We ran r²SCAN+rVV10, at 300 K with vibrations on Al2Sn4O11 in P-1, #2 and found that its r2SCAN volume at 300 K including vibrational effects is 12.46 Å³/atom.